First-principles data

Formula & Space group & Case & Theory & Remark & Result \\
\hline
Ca4Ni3Zn & Pmm2 & - & r²SCAN & - & principal EFG component V_zz at the Zn site -4.86 ×10²¹ V/m²; EFG asymmetry parameter η at the Zn site 0.96; Zn quadrupolar coupling constant C_Q (absolute value) 14.3 MHz; Zn NQR frequency ν_NQR (highest line) 3.81 MHz \\
TiTe₂(0001) [P3̄m1]/ScPtSb(110) [F4̄3m] stack & - & - & r2SCAN+rVV10 & - & minimum atom–atom distance between film and substrate 2.83 Å; interface dipole 0.75 eV \\
Pb₃As₂Te₆ & R3̄m & - & r2SCAN+rVV10 shifted to the HSE06 gap & - & calculated absorption edge offset above E_g 0.04 eV; direct absorption onset at α = 10 μm⁻¹ 1.02 eV; α at 589 nm (direct transitions only) 150 per μm; photovoltaic efficiency limit of a 0.5 μm film from direct optical transitions 17.8 % \\
SrCaO₂ & I4₁/amd & - & HSE & - & electronic contribution to the dielectric constant 3.36; RI 1.83; birefringence Δn 0.000; below-bandgap Fresnel reflectance 0.086; electronic polarizability α_e 6.52 Å³ per formula unit \\
TiRuSi & Pnma & electrons & r2SCAN+SOC & The undoped crystal's own electrons and holes change the coefficient by 10 μV/K or more up to 10²¹ per cm³ at 300 K, up to 10²¹ at 600 K and up to 10²¹ at 900 K, and the second set's often at heavier doping and lower temperature too. Those values hang on the overlap, and on giving electrons and holes the same relaxation time. HSE06 gives these bands no gap & thermopower at 900 K for a doping level of 1e+18 cm⁻³ -22 μV/K; thermopower at 900 K for a doping level of 1e+19 cm⁻³ -23 μV/K; thermopower at 900 K for a doping level of 1e+20 cm⁻³ -25 μV/K; thermopower at 900 K for a doping level of 1e+21 cm⁻³ -47 μV/K \\
LaCu₂BiO₂Se₂ & P4mm & - & r²SCAN & - & average volume per atom 17.7 Å³/atom \\
Na₂AgMnBr₆ & P1 & - & r2SCAN+U+rVV10 & - & mean atoms-in-molecules (AIM) charge on Na 0.88 e; mean atoms-in-molecules (AIM) charge on Ag 0.64 e; mean atoms-in-molecules (AIM) charge on Mn 1.39 e; mean atoms-in-molecules (AIM) charge on Br -0.63 e \\
SrMgCo₂Si₂ & P3̄m1 & - & HSEsol & doubtful & lowest Γ-point phonon frequency excluding acoustic modes (imaginary reported as negative) 102.9 1/cm \\